First-principles data

Calculations on a vanadium-on-aluminum substitution in Ruddlesden-Popper Al$_2$La$_2$SrO$_7$ with HSE06 hybrid DFT yield a trap level E$_t$ − E$_v$ (+2/+1) of 1.47 eV, a trap depth E$_c$ − E$_t$ (+2/+1) of 2.90 eV, a trap level E$_t$ − E$_v$ (+1/0) of 2.47 eV and a donor ionization energy (+1/0) of 1.91 eV.
With HSE06 hybrid DFT, we obtain for a zinc vacancy in spinel Ga$_2$ZnO$_4$ (space group Fd$\bar{3}$m, #227) (remark: further charges may be stable) a trap level E$_t$ − E$_v$ (+4/+3) of 0.79 eV, a trap depth E$_c$ − E$_t$ (+4/+3) of 3.61 eV, a trap level E$_t$ − E$_v$ (+3/+2) of 0.82 eV, a trap depth E$_c$ − E$_t$ (+3/+2) of 3.58 eV, a trap level E$_t$ − E$_v$ (+2/−1) of 1.40 eV and a trap depth E$_c$ − E$_t$ (+2/−1) of 3.00 eV.